DFT results

Formula, Symmetry, Case, Method, Result
monoclinic ordered Na₂Al₀.₅Ga₀.₅F₅, C2/m, under +3.6% shear between [100] and [010], HSE06, photon energy at which the absorption coefficient reaches 10 μm⁻¹ 9.262 eV; reflectivity at 589 nm 1.810 %; index of refraction at 589 nm 1.311; extinction coefficient at 589 nm 0.000; index of refraction at 193 nm 1.363; extinction coefficient at 193 nm 0.000
orthorhombic La₂WN₄, Fddd, holes, r²SCAN with spin–orbit coupling, maximum power factor divided by relaxation time at 300 K 20 ×10¹⁰ W/(m K² s); maximum power factor divided by relaxation time at 600 K 37 ×10¹⁰ W/(m K² s); maximum power factor divided by relaxation time at 900 K 43 ×10¹⁰ W/(m K² s)